## MgSc₂O₄ in Fd-3m
MACE-MPA-0 (machine-learned potential) results
unit cell volume: 684.9 Å³
number of formula units Z: 8

## delafossite InCuO₂
revPBE results
conventional cell volume (hexagonal axes): 174.6 Å³
number of atoms in the cell: 12
volume per atom: 14.55 Å³

## Tl₁₁Cd₂Cs₅ in Amm2
r2SCAN+rVV10 results
unit cell volume (Z = 2): 1343 Å³
volume per atom: 37.31 Å³

## Cu₇NaP₁₆ in P1
r²SCAN results
conventional cell volume: 396.2 Å³
number of formula units Z: 1
volume per atom: 16.51 Å³

## Rb₂I₃Br₃ in P2₁/m
r2SCAN+rVV10 results
conventional cell volume: 603.2 Å³
number of formula units Z: 2

## AlScGdN₃ in Imm2
PET-OMat-S+D3(BJ) (machine-learned potential) results
volume of the conventional unit cell (12 atoms): 140.1 Å³

## Zn₂₂Cd₅O₂₇ in Imm2
PBE0 results
unit cell volume: 1364 Å³
number of formula units Z: 2

## Ba2AgP in Fm-3m
r2SCAN+rVV10 results
conventional cell volume (16 atoms): 486.7 Å³

## InAg₅Sr in I-4m2
r2SCAN+D4 results
cell volume: 289.6 Å³
number of formula units Z: 2
volume per atom: 20.69 Å³

## Al₂Hf₃B₄ in R32
HSE results
cell volume V (hexagonal axes): 334.5 Å³
number of atoms in the cell: 27

## CoNi4Be in P4/mmm
OFR2 results
unit-cell volume (Z = 1): 59.10 Å³

## ZrOTe in I-4m2
GGA-PBEsol results
unit cell volume: 258.5 Å³
number of formula units Z: 4
volume per atom: 21.55 Å³

## Mg₂Sr₂BaO₅ in C2/m
GGA-PBEsol results
unit cell volume (20 atoms): 292.9 Å³

## Pd₅As₃ in C2/c
r2SCAN+rVV10 results
volume of the unit cell: 519.7 Å³
number of formula units Z: 4

## K3Cu3Ta2S8 in C2/c
r2SCAN+rVV10 results
cell volume V: 1564 Å³
number of formula units Z: 4

## Rb2MoI2Cl4 in I4/mmm
r2SCAN+U+rVV10 results
unit cell volume: 583.0 Å³
number of formula units Z: 2
volume per atom: 32.39 Å³

## BiBaTeS₂ in P2₁/m
r2SCAN+rVV10 results
volume of the conventional unit cell: 297.3 Å³
number of formula units Z: 2
volume per atom: 29.73 Å³

## As₂SnSe₅ in P1
PET-OMAD-S+D3(BJ) (machine-learned potential) results
unit cell volume (8 atoms): 209.4 Å³

## Sc₄SiTe₃ in P6₃/mmc
r²SCAN results
unit cell volume (16 atoms): 390.9 Å³

## Ti₂Se in P6₃/mmc
rev-vdW-DF2 results
cell volume V: 104.1 Å³
number of formula units Z: 2

## Zn₂Au₂Sr₃As₄ in P-3m1
r²SCAN results
cell volume (Z = 1): 263.7 Å³
volume per atom: 23.97 Å³

## Al₂B₄N₅P in Cm
rev-vdW-DF2 results
unit-cell volume (24 atoms): 245.3 Å³

## Co₅Li₃O₈ in R-3m
r²SCAN results
unit cell volume (hexagonal axes): 406.1 Å³
number of formula units Z: 3

## In₂Ca in Fd-3m
LDA results
volume of the conventional unit cell (24 atoms): 600.5 Å³